Simulation summary

We ran r2SCAN and r2SCAN+rVV10 on Ca₃As₂P in P6̄2m and found that its low-frequency dielectric constant is 12.6.